DFT results

We ran r2SCAN+rVV10 shifted to the HSE06 gap on Rb₂Sc₂HfTe₆ (C2/m) and found that its index of refraction at 589 nm for light polarized perpendicular to the ab-plane is 2.80, its index of refraction along a at a wavelength of 589 nm is 3.75 and its index of refraction along b at a wavelength of 589 nm is 3.75.

When Mn₃VSb₂(PO₄)₆ (R3) is calculated with r2SCAN+U shifted to the HSE06 gap, the ordinary index n_o at 589 nm (E ⊥ c) is 1.25 and the refractive index at 589 nm for light polarized along c is 1.29.